Calculated properties

## CsCdBr3 (P6_3/mmc, hexagonal)
r2SCAN+rVV10 results
density: 4.79 g/cm³
energy above competing phases: -19 meV/atom
cohesive energy: 2.81 eV/atom
observed: density 4.77 g/cm³ (hexagonal)